DFT results

* tetragonal PdGe2 in I4/mcm: WC unit cell volume 202.3 Å³, number of formula units Z 4
* cubic CaGdHg2 in Fm-3m: r²SCAN unit cell volume 417.0 Å³, number of atoms in the cell 16
* orthorhombic Zr2CN in Pnnm: HSE06 unit cell volume (8 atoms) 99.16 Å³, volume per atom 12.39 Å³
* tetragonal Si2CGe in I-42d: PBEsol unit cell volume (Z = 4) 238.7 Å³